We ran PET-OMat-S (machine-learned potential) on orthorhombic ordered Cd$_{0.75}$Hg$_{0.25}$Te in Pmm2 and found that its total-energy difference E − E(ordered I-42m) is -0.411 meV per atom. When orthorhombic MgIn$_2$SnAs$_4$ in Aem2 is calculated with vdW-DF3-opt2 (remark: doubtful: it includes the strain energy of another functional's geometry), the total-energy difference E − E(ordered I-42m) is 8.231 meV per atom.